Calculated properties

At the rMS-RPBEl level, Fe4SiGe3 [Cm] (spins ferromagnetic) shows a net magnetic moment of 0.70 μB per atom.

According to HSE, GdH3 [P63/mmc] (+2% biaxial strain in the (0001) plane) has a net magnetic moment of 1.75 μB per atom.

At the r²SCAN level, orthorhombic Hf₂FeCaN₄ [Cmcm] shows a net magnetic moment of 0.00 μB per atom.

According to r²SCAN, orthorhombic ordered ScSe₀.₂₅S₀.₇₅ [Cmmm] has a net magnetic moment of 0.00 μB per atom.

According to r²SCAN, tetragonal Al₄Mo₂Gd [I4/mmm] has a net magnetic moment of 1.01 μB per atom.

At the r²SCAN level, hexagonal IrTc [P-6m2] shows a net magnetic moment of 0.00 μB per atom.

At the r²SCAN level, monoclinic Pu₂CaNa₃S₆ [C2/m] shows a net magnetic moment of 0.75 μB per atom.

According to r²SCAN, tetragonal GaFeMn [I4mm] has a net magnetic moment of 2.00 μB per atom.